{"formula": "pyrite-type magnesium peroxide", "case": "lithium-on-magnesium substitution, 1 in 16", "xc": "rev-vdW-DF2", "net magnetic moment of the simulation cell (spin only) [μ_B]": 0.964, "largest atomic spin magnetic moment [μ_B]": 0.067}
{"formula": "Y2(CN2)NI", "sg": "Cmmm", "xc": "r²SCAN shifted to the HSE06 gap", "refractive index in the long-wavelength limit": 2.28, "clamped-ion dielectric permittivity ε(∞)": 5.20, "real refractive index (589 nm)": 2.37, "optical birefringence (λ → ∞)": 0.153, "double refraction for 589 nm light": 0.167, "Abbe's number": 20}
{"formula": "Ba2YRhO6 (barium yttrium rhodium oxide)", "sg": "Fm-3m, No. 225", "xc": "r2SCAN meta-GGA", "average Bader volume per Ba atom [Å3]": 22.4, "average Bader volume per Y atom [Å3]": 11.6, "average Bader volume per Rh atom [Å3]": 9.9, "average Bader volume per O atom [Å3]": 13.1}
{"formula": "ordered Y2Te0.5Se2.5", "sg": "C2/m, No. 12", "xc": "r²SCAN+rVV10", "bulk modulus [GPa]": 42}
{"formula": "Ba3Al2Sb4 (barium aluminum antimonide)", "sg": "Pnma, No. 62", "case": "121Sb Mössbauer spectrum", "xc": "r²SCAN+rVV10", "average Mössbauer isomer shift (IS) referenced to InSb [mm/s]": 0.88}
{"formula": "CsCuScTe3", "sg": "P21/m", "xc": "r²SCAN+rVV10", "average Bader volume per Cs atom [Å3]": 38.4, "average Bader volume per Cu atom [Å3]": 15.0, "average Bader volume per Sc atom [Å3]": 11.6, "average Bader volume per Te atom [Å3]": 42.7}
{"formula": "Sr8Mn3N8 (strontium manganese nitride)", "sg": "C2/m, No. 12", "xc": "HSE06 hybrid DFT", "computed bandgap Eg for a single spin orientation [eV]": 1.18}
{"formula": "AlAcTeO6", "sg": "P-31c, No. 163", "xc": "r2SCAN meta-GGA", "principal component of the electric field gradient at the tellurium site [×10²¹ V/m²]": 1.41, "ηQ(Te)": 0.00, "principal component of the electric field gradient at the oxygen site [×10²¹ V/m²]": 9.89, "ηQ(O)": 0.27, "magnitude of CQ(O) [MHz]": 6.12, "highest pure quadrupole resonance frequency of oxygen [MHz]": 1.81}
{"formula": "Ag3Te6BrCl2", "sg": "P1", "xc": "SG4", "computed band-gap energy [eV]": 0.0}
{"formula": "CaB2S4", "sg": "Cccm, No. 66", "case": "holes", "xc": "r²SCAN+SOC", "(PF/τ)_max (300 K) [×10¹⁰ W/(m K² s)]": 15, "(PF/τ)_max (600 K) [×10¹⁰ W/(m K² s)]": 37, "(PF/τ)_max (900 K) [×10¹⁰ W/(m K² s)]": 57}
{"formula": "Zr-In-Sn compound Zr2InSn", "sg": "P4/mmm, No. 123", "xc": "HSE06 hybrid DFT", "C13 [GPa]": 74.48, "C33 [GPa]": 158.7, "C44 [GPa]": 60.22, "Hill-averaged Poisson ratio": 0.358, "longitudinal sound velocity vl (polycrystalline) [km s⁻¹]": 4.282, "polycrystalline shear wave velocity [km s⁻¹]": 2.015}
{"formula": "Ti8CrSb2", "sg": "Immm", "xc": "r2SCAN meta-GGA", "DOS at EF [per eV per atom]": 0.66}